Simulation summary

P4/mbm V3B2(100) on P4/nmm NdOBr(001)
functional: r2SCAN+rVV10
remark: this method failed a lab check: work of separation
ideal work of separation: 0.748 J/m^2

P6₃/mmc WS₂(0001) grown on R3m MoS₂(0001)
functional: r2SCAN+rVV10
ideal work of separation: 0.36 J/m^2
shortest interatomic distance across the interface: 3.54 Å
interface dipole: -0.03 eV

I4/mmm TiH₂(101) grown on P3̄m1 PtSe₂(0001)
functional: r2SCAN+rVV10
ideal work of separation: 0.84 J/m^2
shortest interatomic distance across the interface: 2.43 Å
ΔΦ (TiH₂ relative to PtSe₂): -0.79 eV

Pmc2₁ AlGaN₂(100) [wurtzite (11-20)] grown on Pbcn MgNb₂O₆(100)
functional: r2SCAN+rVV10
ideal work of separation: 1.77 J/m^2
shortest interatomic distance across the interface: 1.97 Å
interface dipole: 2.79 eV